We ran r2SCAN+rVV10 on Ba4SnSb4 [P42/nmc, #137] (T/K = 300) and found that its ω at 50% κ_ph accumulation is 26 cm^-1 and its ω at 90% κ_ph accumulation is 68 cm^-1. When Ba2MgP2 [Ibam, #72] (T/K = 300) is calculated with r2SCAN+rVV10, the ω at 50% κ_ph accumulation is 37 cm^-1 and the ω at 90% κ_ph accumulation is 161 cm^-1. We ran r²SCAN on high-pressure UO3 (T/K = 600) and found that its ω at 50% κ_ph accumulation is 53 cm^-1 and its ω at 90% κ_ph accumulation is 531 cm^-1. When PdS2O7 [P21/c, #14] (T/K = 300) is calculated with r²SCAN, the ω at 90% κ_ph accumulation is 87 cm^-1. When Cu2HgO4 [I41/a, #88] (T/K = 300) is calculated with r²SCAN, the ω at 50% κ_ph accumulation is 47 cm^-1 and the ω at 90% κ_ph accumulation is 217 cm^-1. When Rb2NiCl6 [Fm-3m, #225] (T/K = 300) is calculated with r2SCAN+U+rVV10, the ω at 50% κ_ph accumulation is 42 cm^-1 and the ω at 90% κ_ph accumulation is 70 cm^-1. We ran r²SCAN on SmSnF7 [P21/c, #14] (T/K = 300) and found that its ω at 50% κ_ph accumulation is 38 cm^-1 and its ω at 90% κ_ph accumulation is 117 cm^-1. We ran r2SCAN+U on Sr2FePdO6 [R-3, #148] (T/K = 300) (remark: These force constants put the top of the spectrum at 605 cm⁻¹, where frozen waves give 657, so the fit is doubtful) and found that its ω at 50% κ_ph accumulation is 91 cm^-1 and its ω at 90% κ_ph accumulation is 296 cm^-1. When BaAu2SiS4 [I222, #23] (T/K = 600) is calculated with r2SCAN+rVV10, the ω at 50% κ_ph accumulation is 31 cm^-1 and the ω at 90% κ_ph accumulation is 74 cm^-1. When Mg2MnSc2S6 [C2/m] (at 600 K) is calculated with r²SCAN, the ω at 50% κ_ph accumulation is 56 cm^-1 and the ω at 90% κ_ph accumulation is 268 cm^-1. When CuCrGeS4 [Imma] (at 600 K) is calculated with r²SCAN, the ω at 50% κ_ph accumulation is 50 cm^-1 and the ω at 90% κ_ph accumulation is 122 cm^-1. We ran r²SCAN on AuGeSiP3 [Cm, #8] (T/K = 600) and found that its ω at 50% κ_ph accumulation is 35 cm^-1 and its ω at 90% κ_ph accumulation is 152 cm^-1. When Mg5ZnN4 [Pmmn] (at 300 K) is calculated with r²SCAN, the ω at 50% κ_ph accumulation is 77 cm^-1 and the ω at 90% κ_ph accumulation is 285 cm^-1. When 4H-SiC [P63mc, #186] (T/K = 300) is calculated with r²SCAN, the ω at 50% κ_ph accumulation is 175 cm^-1 and the ω at 90% κ_ph accumulation is 362 cm^-1. We ran r2SCAN+rVV10 on Ba2CuAsO [P21/m] (at 300 K) and found that its ω at 50% κ_ph accumulation is 39 cm^-1 and its ω at 90% κ_ph accumulation is 91 cm^-1. We ran r²SCAN on pyrite-type PdN2 (T/K = 300) and found that its ω at 50% κ_ph accumulation is 90 cm^-1 and its ω at 90% κ_ph accumulation is 132 cm^-1. When P [P-3m1, #164] (T/K = 600) is calculated with r2SCAN+rVV10, the ω at 50% κ_ph accumulation is 123 cm^-1 and the ω at 90% κ_ph accumulation is 183 cm^-1. When BaIn2Te4 [Cccm, #66] (T/K = 600) is calculated with r2SCAN+rVV10, the ω at 50% κ_ph accumulation is 26 cm^-1 and the ω at 90% κ_ph accumulation is 72 cm^-1. When NaS2 [I-42d, #122] (T/K = 300) is calculated with r²SCAN, the ω at 50% κ_ph accumulation is 31 cm^-1 and the ω at 90% κ_ph accumulation is 98 cm^-1. When CuCoAlSe4 [P4122, #91] (T/K = 300) is calculated with r²SCAN, the ω at 50% κ_ph accumulation is 44 cm^-1 and the ω at 90% κ_ph accumulation is 84 cm^-1. When ordered AlSb0.75As0.25 [P-43m, #215] (T/K = 600) is calculated with r2SCAN+rVV10, the ω at 50% κ_ph accumulation is 49 cm^-1 and the ω at 90% κ_ph accumulation is 96 cm^-1. We ran r²SCAN on Cu2ZnSiSe4 [I-42m] (at 300 K) and found that its ω at 50% κ_ph accumulation is 30 cm^-1 and its ω at 90% κ_ph accumulation is 74 cm^-1. When ordered Hg0.5Zn0.5S [I-42d, #122] (T/K = 300) is calculated with r²SCAN, the ω at 50% κ_ph accumulation is 30 cm^-1 and the ω at 90% κ_ph accumulation is 116 cm^-1. We ran r2SCAN+rVV10 on beta-GeS2 [P21/c, #14] (T/K = 300) and found that its ω at 50% κ_ph accumulation is 31 cm^-1 and its ω at 90% κ_ph accumulation is 197 cm^-1. When Sr2CaAl2P4 [C2/m] (at 600 K) is calculated with r²SCAN, the ω at 50% κ_ph accumulation is 66 cm^-1 and the ω at 90% κ_ph accumulation is 210 cm^-1. When BaSrZnP2 [Cmc21, #36] (T/K = 600) is calculated with r2SCAN+rVV10, the ω at 50% κ_ph accumulation is 42 cm^-1 and the ω at 90% κ_ph accumulation is 130 cm^-1. We ran r²SCAN on RhAs2 [P21/c, #14] (T/K = 600) and found that its ω at 50% κ_ph accumulation is 83 cm^-1 and its ω at 90% κ_ph accumulation is 171 cm^-1. We ran r²SCAN on ordered Ba0.5Ca0.5Al2O4 [Imm2, #44] (T/K = 600) and found that its ω at 50% κ_ph accumulation is 79 cm^-1 and its ω at 90% κ_ph accumulation is 571 cm^-1. When CaGa2As2 [P63/mmc] (at 300 K) is calculated with r²SCAN, the ω at 50% κ_ph accumulation is 68 cm^-1 and the ω at 90% κ_ph accumulation is 146 cm^-1. We ran r2SCAN+rVV10 on CuMnIn2Te4 [I-42m] (at 300 K) and found that its ω at 50% κ_ph accumulation is 27 cm^-1 and its ω at 90% κ_ph accumulation is 72 cm^-1. When pyrite-type PbO2 [Pa-3] (at 600 K) is calculated with r²SCAN, the ω at 50% κ_ph accumulation is 73 cm^-1 and the ω at 90% κ_ph accumulation is 240 cm^-1. When Co7NiSi16 [Fm-3m] (at 300 K) is calculated with r²SCAN, the ω at 50% κ_ph accumulation is 112 cm^-1 and the ω at 90% κ_ph accumulation is 255 cm^-1.